Mg1 N2 Zr1 [No. 227] / DFT-r2SCAN / bulk modulus B0: 190 GPa
In1 Nb1 Rh2 [No. 139] / DFT-r2SCAN (remark: metallic, and in good metals electrons carry most of the heat) / bulk/shear modulus ratio: 2.90 / longitudinal elastic wave velocity (vl): 5.36 km s⁻¹ / transverse sound velocity: 2.60 km s⁻¹ / mean sound speed: 2.93 km s⁻¹ / Debye temperature TD: 346 K / κph,min: 0.92 W/mK